Calculated properties

| crystal | space group | case | functional | remark | result |
|---|---|---|---|---|---|
| Ba$_2$GaSbO | P2$_1$/m | free carriers (electrons) | r2SCAN + spin-orbit coupling | The undoped crystal's own electrons and holes change the coefficient by 10 μV/K or more up to 10¹⁸ per cm³ at 600 K and up to 10¹⁹ at 900 K, and the second set's often at heavier doping and lower temperature too. Those values hang on the gap, and on giving electrons and holes the same relaxation time. r2SCAN usually makes a gap too narrow. HSE06 gives these bands a gap of 0.51 eV | peak thermoelectric power factor per relaxation time at 600 K 24 ×10¹⁰ W/(m K² s); peak thermoelectric power factor per relaxation time at 900 K 36 ×10¹⁰ W/(m K² s) |
| film of Sr$_2$ZnN$_2$(001) (I4/mmm) on Ca$_2$Ta$_2$O$_7$(100) (Fd$\bar{3}$m) | - | - | r2SCAN+rVV10 | - | shortest distance across the interface 1.84 Å; interface dipole barrier -1.67 eV |
| EuB8O11(OH)4 | P21 | - | r²SCAN | - | ΔE$_{hull}$ 0.0 meV per atom; cohesive energy of the solid 6.06 eV/atom; D$_{calc}$ 2.73 g/cm³ |
| Tl2Ag2PuSe4 | C2/m | - | r2SCAN+rVV10 | - | spacing between the uppermost valence band and the next one of like spin 0.00 eV |